HSE06 + spin-orbit coupling run on CaSiF6 [Fm-3m], electrons in the conduction band finished: maximum PF/τ at 300 K = 3.3 ×10¹⁰ W/(m K² s), maximum PF/τ at 600 K = 9.3 ×10¹⁰ W/(m K² s), maximum PF/τ at 900 K = 17 ×10¹⁰ W/(m K² s)
HSE06 + spin-orbit coupling run on Cu2HgSiSe3S [Cm], electrons in the conduction band finished: maximum PF/τ at 300 K = 3.2 ×10¹⁰ W/(m K² s), maximum PF/τ at 600 K = 12 ×10¹⁰ W/(m K² s), maximum PF/τ at 900 K = 24 ×10¹⁰ W/(m K² s)
r2SCAN + spin-orbit coupling run on NiAs-type MgTe, electrons in the conduction band finished: maximum PF/τ at 300 K = 4.6 ×10¹⁰ W/(m K² s), maximum PF/τ at 600 K = 13 ×10¹⁰ W/(m K² s), maximum PF/τ at 900 K = 23 ×10¹⁰ W/(m K² s)
HSE06 + spin-orbit coupling run on BaGeN2 [Cmce], electrons in the conduction band finished: highest power factor normalised by the relaxation time at 300 K with a Seebeck coefficient of magnitude no less than 100 microvolts per K = 2.4 ×10¹⁰ W/(m K² s), highest power factor normalised by the relaxation time at 600 K with a Seebeck coefficient of magnitude no less than 100 microvolts per K = 7.3 ×10¹⁰ W/(m K² s)